Simulation summary

| formula | symmetry | theory | result |
|---|---|---|---|
| Rb₄LiMn₃Br₁₂ | Im3̄m | r2SCAN+U+rVV10 | cell volume V (40 atoms) 1181 Å³ |
| Ca₅Ni₁₅B₄ | P6₃/mmc | DFT (r2SCAN) | cell volume V (Z = 2) 609.1 Å³ |
| Ta₃CN₂ | Amm2 | DFT (r2SCAN) | cell volume V (Z = 4) 280.2 Å³ |
| In₂Sc₂Zr | I4/mmm | AM05 | cell volume V 227.4 Å³; number of formula units Z 2 |
| Ca2TiMnO6 | P4/mmm | SevenNet-l3i5+D3(BJ) (machine-learned potential) | cell volume V 111.1 Å³; number of formula units Z 1; volume per atom 11.11 Å³ |
| Cu3MnFeS4 | I-42m | DFT (r2SCAN) | cell volume V (36 atoms) 627.5 Å³ |
| Nb₄SnC₂Se | P6̄m2 | DFT (r2SCAN) | cell volume V (8 atoms) 123.0 Å³ |
| ScInO₃ | P6₃/mmc | DFT (r2SCAN) | cell volume V (Z = 2) 128.0 Å³ |
| InGaSb₂ | P3m1 | DFT (PBEsol) | cell volume V 126.3 Å³; number of formula units Z 1 |
| Al₃VO₆ | Cm | DFT (r2SCAN) | cell volume V 184.3 Å³; number of atoms in the cell 20 |
| Zr₃Ni₄Ge₂Si₂ | Immm | hybrid DFT (HSE06) | cell volume V (22 atoms) 317.7 Å³; volume per atom 14.44 Å³ |
| Cs₃ClBr₂ | Immm | DFT (PBEsol) | cell volume V 536.2 Å³; number of atoms in the cell 12 |
| SnBi₂PbO₆ | R3 | MACE-MPA-0 (machine-learned potential) | cell volume V (hexagonal axes, Z = 6) 999.1 Å³ |
| rock-salt SnS | Fm-3m | DFT-LDA | cell volume V 182.8 Å³; number of formula units Z 4; volume per atom 22.85 Å³ |
| CsFeO₂ | Pnma | r2SCAN+U | cell volume V (Z = 4) 301.8 Å³ |
| NaAlTe₂ | P3̄m1 | SevenNet-0+D3(BJ) (machine-learned potential) | cell volume V 105.4 Å³; number of atoms in the cell 4 |
| pyrochlore lutetium titanate | - | DFT (r2SCAN) | cell volume V 1008 Å³; number of atoms in the cell 88 |
| Ba2NiMnO6 | Fm-3m | r2SCAN+U | cell volume V (Z = 4) 499.6 Å³; volume per atom 12.49 Å³ |
| MoReS₄ | P3̄m1 | rev-vdW-DF2 | cell volume V 212.0 Å³; number of formula units Z 2 |
| AgTe₄ | C2 | r2SCAN+rVV10 | cell volume V (20 atoms) 623.0 Å³ |
| MgCu2SiSe4 | Pmn21 | PET-MAD-S 1.6 (machine-learned potential) | cell volume V (16 atoms) 352.1 Å³ |
| LiUN₂ | I4₁/amd | DFT (PBE) | cell volume V 211.8 Å³; number of atoms in the cell 16 |
| Hf₂ZrS₄Se₂ | C2/m | DFT-LDA | cell volume V (Z = 2) 393.5 Å³; volume per atom 21.86 Å³ |
| Rb2GeBr6 | Fm-3m | r2SCAN+rVV10 | cell volume V (36 atoms) 1121 Å³ |
| ScSbSeTe₂ | R3m | PBE+D3(BJ) | cell volume V (hexagonal axes) 416.2 Å³; number of atoms in the cell 15 |
| CaSrZr₂O₆ | Amm2 | DFT (PBE) | cell volume V 291.2 Å³; number of atoms in the cell 20; volume per atom 14.56 Å³ |
| tin(II) tetrafluoroborate | I4̄ | HSE06+D3 | cell volume V (22 atoms) 291.5 Å³ |
| Yb₈CoBi₃N₃ | P4/mmm | r2SCAN+rVV10 | cell volume V (15 atoms) 312.1 Å³ |
| Pb2NiSe2Te | P3m1 | DFT (PBEsol) | cell volume V 144.1 Å³; number of formula units Z 1 |
| calcite-type gallium borate | R3̄c | rev-vdW-DF2 | cell volume V (hexagonal axes) 262.8 Å³; number of atoms in the cell 30 |
| InAlO3 | R-3c | MACE-MPA-0 (machine-learned potential) | cell volume V (hexagonal axes) 307.6 Å³; number of formula units Z 6 |
| Ba₂Pt₂Ge | C2/c | DFT (r2SCAN) | cell volume V (20 atoms) 515.0 Å³ |